{"formula": "Ag3TcCl8", "sg": "C222, #21", "xc": "r2SCAN+rVV10", "unit cell volume [Å³]": 583.4, "number of atoms in the cell": 24}
{"formula": "PbZrO3", "sg": "Ima2, #46", "xc": "SevenNet-0 (machine-learned potential)", "unit cell volume (Z = 4) [Å³]": 325.0, "volume per atom [Å³]": 16.25}
{"formula": "CdZn4Te4S", "sg": "Imm2, #44", "xc": "r2SCAN+rVV10", "unit cell volume [Å³]": 547.2, "number of formula units Z": 2}
{"formula": "wurtzite CdSe", "sg": "P63mc", "xc": "PET-MAD-S 1.6 (machine-learned potential)", "unit cell volume (Z = 2) [Å³]": 115.4}
{"formula": "Ti2GaC", "sg": "R3m", "xc": "SevenNet-0 (machine-learned potential)", "unit cell volume (hexagonal axes, 12 atoms) [Å³]": 165.6}
{"formula": "Mo2S3Te", "sg": "Imm2", "xc": "PBE+D3(BJ)", "unit cell volume [Å³]": 460.0, "number of atoms in the cell": 24}
{"formula": "HfTa2ON4", "sg": "Cmcm", "xc": "HSE06", "unit cell volume [Å³]": 425.6, "number of atoms in the cell": 32, "volume per atom [Å³]": 13.30}
{"formula": "Cs2KRbAs6", "sg": "Fmm2, #42", "xc": "HSE06", "unit cell volume [Å³]": 1524, "number of formula units Z": 4}
{"formula": "rock-salt ThS", "xc": "vdW-DF-cx", "unit cell volume [Å³]": 182.5, "number of formula units Z": 4, "volume per atom [Å³]": 22.81}
{"formula": "SrPd5", "sg": "P6/mmm, #191", "xc": "r²SCAN", "unit cell volume [Å³]": 111.3, "number of formula units Z": 1}
{"formula": "Ca2Ir3As4", "sg": "P4mm, #99", "xc": "r²SCAN", "unit cell volume [Å³]": 171.8, "number of atoms in the cell": 9, "volume per atom [Å³]": 19.09}
{"formula": "ScNbGa", "sg": "P4/nmm, #129", "xc": "MACE-MPA-0 (machine-learned potential)", "unit cell volume (6 atoms) [Å³]": 118.4}
{"formula": "wurtzite SiGe", "sg": "P6_3mc, #186", "xc": "GFN1-xTB (tight binding)", "unit cell volume [Å³]": 92.63, "number of formula units Z": 2}
{"formula": "Cs2NaScSb2", "sg": "Ibam", "xc": "r2SCAN+rVV10", "unit cell volume [Å³]": 928.8, "number of formula units Z": 4}
{"formula": "FePt2Ni", "sg": "P4/mmm", "xc": "GGA-PBE", "unit cell volume [Å³]": 55.01, "number of atoms in the cell": 4}
{"formula": "Na2Sn2S3", "sg": "Cm, #8", "xc": "r²SCAN", "unit cell volume [Å³]": 729.7, "number of formula units Z": 4}
{"formula": "Sn", "sg": "P6_3/mmc, #194", "xc": "GGA-PBEsol", "unit cell volume [Å³]": 278.8, "number of atoms in the cell": 8}
{"formula": "Hf4N5", "sg": "I4/m, #87", "xc": "LDA", "unit cell volume (18 atoms) [Å³]": 217.1}
{"formula": "La2PoI2", "sg": "P-3m1, #164", "xc": "rev-vdW-DF2", "unit cell volume [Å³]": 197.0, "number of formula units Z": 1}
{"formula": "C18H15F4IrNO", "sg": "P-1, #2", "xc": "r2SCAN+rVV10", "unit cell volume [Å³]": 774.4, "number of formula units Z": 2}
{"formula": "2H-TaS2", "xc": "r2SCAN+D3(BJ)", "unit cell volume [Å³]": 115.4, "number of formula units Z": 2}
{"formula": "LuB6", "sg": "Pm-3m, #221", "xc": "GGA-PBEsol", "unit cell volume (Z = 1) [Å³]": 66.85}
{"formula": "La6Co2Ga", "sg": "Immm, #71", "xc": "r²SCAN", "unit cell volume (Z = 4) [Å³]": 1007}
{"formula": "HfZr3O8", "sg": "I-42m, #121", "xc": "HSE06", "unit cell volume [Å³]": 267.4, "number of formula units Z": 2}
{"formula": "Zr3GaC2", "sg": "P6_3/mmc, #194", "xc": "GGA-PBEsol", "unit cell volume (Z = 2) [Å³]": 184.2}
{"formula": "Janus SnSeS", "xc": "r2SCAN+rVV10", "unit cell volume [Å³]": 74.01, "number of formula units Z": 1, "volume per atom [Å³]": 24.67}
{"formula": "BaBe2Si2O7", "sg": "Pmn21", "xc": "r²SCAN", "unit cell volume [Å³]": 267.8, "number of atoms in the cell": 24}
{"formula": "Mg3Cd4Pb5", "sg": "P4/mmm, #123", "xc": "r²SCAN", "unit cell volume [Å³]": 304.3, "number of atoms in the cell": 12, "volume per atom [Å³]": 25.36}
{"formula": "TiSn2S6", "sg": "P-31m, #162", "xc": "rev-vdW-DF2", "unit cell volume [Å³]": 197.0, "number of formula units Z": 1}
{"formula": "YCrIr3B", "sg": "P6/mmm", "xc": "GGA-PBE", "unit cell volume [Å³]": 183.5, "number of atoms in the cell": 12}
{"formula": "CsIBrF", "sg": "I4/mmm, #139", "xc": "GGA-PBEsol", "unit cell volume [Å³]": 556.2, "number of atoms in the cell": 16, "volume per atom [Å³]": 34.76}
{"formula": "Al7As2Sb5", "sg": "R3m", "xc": "r²SCAN", "unit cell volume (hexagonal axes) [Å³]": 1156, "number of atoms in the cell": 42}